Calculated properties

cubic CdTe, defect pair of a vacancy on the Cd sublattice and F at the Te position (V_Cd–F_Te) by HSE06 (remark: shallow levels aren't counted) → highest charge state in which the defect is stable 1 e, minimum stable charge -1 e
4H-SiC (No. 186), defect pair of the O interstitial and P at the C position (O_i–P_C) by HSE06 (remark: P_C–O_i(+1) is lower with its parts further apart; shallow levels aren't counted) → highest charge state in which the defect is stable 1 e
diamond cubic Si (No. 227), defect pair of S on a lattice site and Au on a lattice site (S_Si–Au_Si) by HSE06 (remark: shallow levels aren't counted) → highest charge state in which the defect is stable 1 e, minimum stable charge -1 e
rutile (TiO2), Al at the Ti position (Al_Ti) by HSE06 (remark: sensitive to the host's soft mode; shallow levels aren't counted) → highest charge state in which the defect is stable 1 e, minimum stable charge -1 e
w-AlN, defect pair of Zn at the Al position and Ge at the Al position (Zn_Al–Ge_Al) by HSE06 (remark: shallow levels aren't counted) → highest charge state in which the defect is stable 1 e, minimum stable charge -2 e
ferroelectric orthorhombic HfO2, defect pair of Ti at the Hf position and Mg at the Hf position (Ti_Hf–Mg_Hf) by HSE06 (remark: the host may rearrange around Mg_Hf–Ti_Hf(+1); a lower state of Mg_Hf–Ti_Hf(+1) may be missing; shallow levels aren't counted) → highest charge state in which the defect is stable 1 e
monoclinic ZrO2, defect pair of the H interstitial and the H interstitial (H_i–H_i) by HSE06 (remark: shallow levels aren't counted) → highest charge state in which the defect is stable 2 e, minimum stable charge -2 e
β-Ga2O3 (C2/m), Be on Ga's site next to In on Ga's site by HSE06 (remark: shallow levels aren't counted) → highest charge state in which the defect is stable 1 e, minimum stable charge -1 e
h-BN (P63/mmc), C on N's site next to C on N's site by HSE06 (remark: shallow levels aren't counted) → highest charge state in which the defect is stable 1 e, minimum stable charge -2 e
tetragonal HfSiO4 (No. 141), defect pair of P at the Si position and N at the O position (P_Si–N_O) by HSE06 (remark: N_O–P_Si(+6) may not be converged; the host may rearrange around N_O–P_Si(+6); shallow levels aren't counted) → highest charge state in which the defect is stable 6 e
rock-salt MgO, defect pair of Na at the Mg position and Ga at the Mg position (Na_Mg–Ga_Mg) by HSE06 (remark: shallow levels aren't counted) → highest charge state in which the defect is stable 0 e, minimum stable charge -2 e
bixbyite In2O3 (No. 206), defect pair of Zn at the In position and N at the O position (Zn_In–N_O) by HSE06 (remark: shallow levels aren't counted) → highest charge state in which the defect is stable 4 e, minimum stable charge -1 e
zinc-blende SiGe (F-43m), As on Si's site next to interstitial H, an ordered alloy by HSE06 (remark: As_Si–H_i can rearrange into a lower defect; shallow levels aren't counted) → highest charge state in which the defect is stable 2 e
beta-Si3N4 (No. 176), defect pair of the O interstitial and Ge at the Si position (O_i–Ge_Si) by HSE06 (remark: shallow levels aren't counted) → highest charge state in which the defect is stable 0 e